{"compound": "GaNiCoSc", "space_group": "F-43m", "system": "Hf_Sc defect, sublattice concentration 1/8", "method": "PBEsol+DMFT", "maximum PM-phase persistent d-shell moment [Bohr magnetons]": 0.532, "largest unscreened (instantaneous) d-shell local moment [Bohr magnetons]": 1.466}
{"compound": "CsCl-type HgLu", "method": "PET-OMAD-S (machine-learned potential)", "polycrystalline longitudinal sound velocity [km/s]": 2.901, "transverse elastic wave velocity in the polycrystal [km/s]": 1.454, "elastic Debye temperature θD [K]": 170.4}
{"compound": "SnCdPAs", "space_group": "I212121", "method": "LDA", "formation energy from the elements [eV per atom]": -0.07}
{"compound": "indium(III) selenide (In2Se3)", "space_group": "Imm2, #44", "system": "Dy-on-In substitution, growth conditions most conducive to defect formation", "method": "r²SCAN+rVV10 with HSE06 band edges", "energy of formation for net charge +1 with the electron chemical potential at the VBM [eV]": 1.37, "energy of formation for net charge 0 with the electron chemical potential at the VBM [eV]": 1.49}
{"compound": "In2AgBa2", "space_group": "C2/m", "system": "Tl_In defect (3-fold site), sublattice concentration 1/12", "method": "r²SCAN+D3(BJ)", "ΔE_sub [eV]": 0.21}
{"compound": "Al5Bi3O12", "space_group": "Ia-3d", "system": "V_O defect", "method": "r²SCAN with HSE06 band edges", "remark": "further charges may be stable", "no-phonon line energy for hole trapping by the defect in charge state 0 [eV]": 2.27, "relaxation energy E_rel (hole capture, initial charge 0) [eV]": 1.08, "mean phonon energy Eph for capture of a hole by the 0 charge state [meV]": 47, "lower bound on the Huang–Rhys factor S for hole capture in charge state 0": 22.9, "classical activation energy for non-radiative capture of a hole by the defect with charge 0 [eV]": 0.33, "PL peak position for radiative hole capture by the 0 charge state [eV]": 1.20}
{"compound": "HfCuKS3", "space_group": "Cmcm", "system": "300 K", "method": "r²SCAN", "lattice thermal conductivity along the a axis [W/m·K]": 4.5, "lattice thermal conductivity κl in the b direction [W/m·K]": 0.79, "κL along c [W/m·K]": 3.6}
{"compound": "Cs3YP2O8", "space_group": "P21", "system": "N_O defect, lattice site 2a (0.48 0.8 0.21), growth environment most favourable for its incorporation", "method": "r²SCAN with HSE06 band edges", "energy of formation for net charge 0 with the electron chemical potential at the VBM [eV]": 2.00, "energy of formation for net charge -1 with the electron chemical potential at the VBM [eV]": 4.91}
{"compound": "BaHTeI", "space_group": "P63mc", "method": "PBEsol", "stiffness matrix element C44 [GPa]": 8.89}
{"compound": "Cu2SrBaSe2F2", "space_group": "P4mm", "system": "O_F defect, at the chemical potential limit most favorable to the defect", "method": "r²SCAN with HSE06 band edges", "energy of formation for net charge 0 with the electron chemical potential at the VBM [eV]": 0.63, "energy of formation for net charge -1 with the electron chemical potential at the VBM [eV]": 0.73}
{"compound": "In5TlSe8", "space_group": "C2/m", "method": "r²SCAN+rVV10", "principal EFG component Vzz at the Tl site [×10²¹ V/m²]": 10.8, "electric field gradient asymmetry η at the thallium nucleus": 0.58}
{"compound": "NpTe2", "space_group": "P4/nmm", "method": "r²SCAN+rVV10", "unscreened plasma frequency [eV]": 4.42, "vF,rms [×10⁵ m/s]": 10.7, "ρ·λ [×10⁻¹⁶ Ω m²]": 28.5, "ωp,min [eV]": 0.74, "maximum plasma frequency [eV]": 5.39, "electrical resistivity times electron mean free path (ρ·λ) for transport along the best axis [×10⁻¹⁶ Ω m²]": 19.4}
{"compound": "crystalline Sc3Zr electrode on a-HfO2, with 4.5 O/nm² at the interface", "method": "r²SCAN", "remark": "a learned potential made the glass; this method failed its lab check", "gate electrode EWF [eV]": 3.418}
{"compound": "Cu2La2GeSi", "space_group": "P-6m2", "method": "r²SCAN", "Ge 4s electron count per atom (filled states)": 1.4, "occupied Ge 4s band centre relative to EF [eV]": -8.51, "Ge 4p electron count per atom (filled states)": 3.3, "occupied Ge 4p band centre relative to EF [eV]": -2.15, "Si 3p electron count per atom (filled states)": 3.3, "occupied Si 3p band centre relative to EF [eV]": -2.15}
{"compound": "RuTa2B2", "space_group": "P4/mbm", "method": "r²SCAN", "imaginary dielectric function ε2 (interband only) at 3 eV": 18, "imaginary dielectric function ε2 (interband only) at 5 eV": 12}
{"compound": "C2H6N2O", "space_group": "P212121", "method": "r²SCAN+rVV10", "N 2p electron count per atom (filled states)": 3.8, "DOS-weighted average of E − E_VBM over occupied N 2p states [eV]": -4.83}